DFT results

* Nd3Te4 [I-43d]: r²SCAN+rVV10 Poisson's ratio σ 0.36, ρ_calc 7.30 g/cm³, bulk modulus B 63.0 GPa; vs experimental value: density 7.41 g/cm³ (cubic, theoretical density)